{"formula": "Ir3Zn", "sg": "P-6m2, no. 187", "xc": "MACE-MPA-0 (machine-learned potential)", "K0 [GPa]": 293}